Calculated properties

We ran PBE on B2 YZn [Pm-3m] and found that its unit cell volume is 45.96 Å³ and its number of atoms in the cell is 2.

When Zr₄GeBi₇ [Pm] is calculated with r2SCAN, the unit cell volume is 310.1 Å³, the number of formula units Z is 1 and the volume per atom is 25.84 Å³.

We ran PET-OMat-S (machine-learned potential) on Y2Zn17 [R-3m] and found that its unit cell volume (hexagonal axes, 57 atoms) is 918.6 Å³.

When akimotoite (MgSiO₃) is calculated with PBE, the unit cell volume (hexagonal axes, 30 atoms) is 272.1 Å³.

We ran HSE06 on Ga₂AsN [Cm] and found that its unit cell volume (Z = 6) is 389.5 Å³.

When CsCl-type HfOs is calculated with PBE, the unit cell volume (2 atoms) is 34.66 Å³.

We ran PET-MAD-S 1.6 (machine-learned potential) on Mg2LaTe3F [P-6m2] and found that its unit cell volume is 178.8 Å³ and its number of atoms in the cell is 7.

When KSc(SeO₃)₂ [Pnma] is calculated with r2SCAN, the unit cell volume (40 atoms) is 610.8 Å³.

We ran r2SCAN on stannite Cu2ZnGeS4 [I-42m] and found that its unit cell volume is 296.3 Å³ and its number of atoms in the cell is 16.

We ran rev-vdW-DF2 on hexagonal close-packed Ta and found that its unit cell volume (2 atoms) is 36.92 Å³ and its volume per atom is 18.46 Å³.

When RbGeH₃ [R3m] is calculated with r2SCAN, the unit cell volume (hexagonal axes, 15 atoms) is 273.9 Å³.

We ran r2SCAN+rVV10 on LaNbS₄ [C2/c] and found that its unit cell volume is 559.4 Å³ and its number of atoms in the cell is 24.

We ran r2SCAN+rVV10 on Ba₂SiTe₂S₂ [P2₁/m] and found that its unit cell volume (Z = 2) is 439.0 Å³.

We ran r2SCAN on La₂MnAlO₆ [I4/mmm] and found that its unit cell volume (Z = 2) is 228.2 Å³ and its volume per atom is 11.41 Å³.

We ran r2SCAN on ReB [Cmcm] and found that its unit cell volume is 80.32 Å³ and its number of atoms in the cell is 8.

When Li₂SrSiO₄ [P3₁21] is calculated with r2SCAN, the unit cell volume (24 atoms) is 270.7 Å³.

When LaVS₄ [I4₁/a] is calculated with AM05, the unit cell volume is 555.6 Å³ and the number of formula units Z is 4.

We ran PBEsol on Hf₂IrAl₈ [P4/mmm] and found that its unit cell volume is 184.1 Å³, its number of atoms in the cell is 11 and its volume per atom is 16.73 Å³.

We ran HSE06+D3 on ThO₂ [P6₃/mmc] and found that its unit cell volume (Z = 2) is 85.14 Å³ and its volume per atom is 14.19 Å³.

We ran vdW-DF-cx on YCd4O(BO3)3 [Cm] and found that its unit cell volume (Z = 2) is 426.6 Å³.

We ran r2SCAN+SOC on Ca2IrGaN [P4/mmm] and found that its unit cell volume (5 atoms) is 95.29 Å³.

When Nb₂AlC MAX phase [P6₃/mmc] is calculated with PBEsol, the unit cell volume is 115.1 Å³ and the number of formula units Z is 2.

When CsCuCl₃ [P6₃/mmc] is calculated with CHGNet 0.3.0 (machine-learned potential), the unit cell volume (Z = 2) is 278.7 Å³.

When ordered Cd₀.₅Zn₀.₅S₀.₇₅Te₀.₂₅ [P3m1] is calculated with Stillinger-Weber (force field), the unit cell volume (8 atoms) is 192.3 Å³.

We ran PBEsol on 2H-Au and found that its unit cell volume is 34.02 Å³, its number of atoms in the cell is 2 and its volume per atom is 17.01 Å³.

When MgHgTe₂ [P-4m2] is calculated with PET-MAD-S 1.6 (machine-learned potential), the unit cell volume is 138.4 Å³ and the number of formula units Z is 1.

When ZrNb₃B₈ [P6/mmm] is calculated with PBE, the unit cell volume is 114.1 Å³ and the number of formula units Z is 1.

When Hf₅Mo₄Fe [P4/mmm] is calculated with SevenNet-l3i5 (machine-learned potential), the unit cell volume is 178.3 Å³ and the number of atoms in the cell is 10.

When AgCd [Pm-3m] is calculated with r2SCAN, the unit cell volume (2 atoms) is 37.42 Å³ and the volume per atom is 18.71 Å³.

We ran HSE06 on Cs₂TiI₃Cl₃ [Fmm2] and found that its unit cell volume is 1436 Å³ and its number of atoms in the cell is 36.

When BaCd₂PtSi [I4mm] is calculated with r2SCAN, the unit cell volume is 237.5 Å³ and the number of formula units Z is 2.

When Fe₂CoPd₃ [P2/m] is calculated with HSE12s, the unit cell volume (6 atoms) is 88.78 Å³.